First-principles data

a-YO0.91N0.39 gate dielectric on Ga2AsP | dielectric-dependent PBE0 (remark: a learned potential made the glass; this method failed its lab check) | calculated Eg (insulator) 3.440 eV
a-Ti0.8Zr0.2O2 gate dielectric on Ge | dielectric-dependent PBE0 (remark: a learned potential made the glass; this method failed its lab check) | calculated Eg (insulator) 4.780 eV
a-Mg2Y2O5 gate dielectric on GaN | dielectric-dependent PBE0 (remark: a learned potential made the glass) | calculated Eg (insulator) 5.671 eV
amorphous Si0.9B0.1O1.95 on InAs | dielectric-dependent PBE0 (remark: a learned potential made the glass; this method failed its lab check) | calculated Eg (insulator) 10.020 eV